We ran LDA on SnGeSb₄S₈ in Cm, no. 8 and found that its unit cell volume (28 atoms) is 624.1 Å³. We ran PET-MAD-S 1.6 (machine-learned potential) on GeBiGaSe₄ in I-4m2, no. 119 and found that its unit cell volume is 359.7 Å³ and its number of formula units Z is 2.